Crystal & Symmetry & Theory & Result \\
\hline
Li4Y3SbS8 & R-3m & r²SCAN & unit cell volume (hexagonal axes) 982.1 Å³; number of atoms in the cell 48 \\
FeGa$_4$Ge$_2$Sc$_2$ & I4/mmm, No. 139 & GAM & unit-cell volume 313.2 Å³; number of atoms in the cell 18 \\
MgZnSc4O8 & F-43m & PET-OMat-S (machine-learned potential) & volume of the conventional unit cell 686.7 Å³; number of formula units Z 4 \\
AgNi$_5$Se & P4/mmm, No. 123 & r2SCAN+rVV10 & unit-cell volume (Z = 1) 87.62 Å³ \\
AlIrO$_4$ & Cmmm, No. 65 & MACE-MPA-0 (machine-learned potential) & volume of the unit cell 121.9 Å³; number of atoms in the cell 12 \\
HfNb & Fd-3m, No. 227 & r²SCAN & unit-cell volume 317.8 Å³; number of atoms in the cell 16 \\
FeGeScSe$_5$ & P-1, No. 2 & r2SCAN+rVV10 & unit cell volume 798.7 Å³; number of atoms in the cell 32 \\
AlCr$_2$F$_{15}$Y$_2$ & Pba2, No. 32 & r²SCAN & cell volume 1258 Å³; number of formula units Z 4 \\
Ca$_2$N & R-3m, No. 166 & PET-OMAD-S (machine-learned potential) & conventional cell volume (hexagonal axes) 223.0 Å³; number of formula units Z 3 \\
BaCo$_2$Zr & P4/mmm, No. 123 & r²SCAN & volume of the conventional unit cell (4 atoms) 83.68 Å³ \\
BaFScSe$_2$ & P4/mmm, No. 123 & GGA-PBEsol & cell volume (Z = 1) 115.8 Å³; volume per atom 23.16 Å³ \\
beta-Sn-type InSb & - & r²SCAN & volume of the conventional unit cell (4 atoms) 110.3 Å³; volume per atom 27.59 Å³ \\
GeMnTe$_2$ & R-3m, No. 166 & r2SCAN+rVV10 & unit cell volume (hexagonal axes, Z = 3) 304.0 Å³; volume per atom 25.33 Å³ \\
AgCaSr & I4mm, No. 107 & GGA-PBEsol & unit cell volume (Z = 2) 194.7 Å³ \\
CaH$_6$ReSc & F-43m, No. 216 & r²SCAN & conventional cell volume (36 atoms) 336.6 Å³ \\
BaCa$_2$MgO$_8$Si$_2$ & P-3, No. 147 & rigid-ion Morse (force field) & conventional cell volume (Z = 1) 177.4 Å³ \\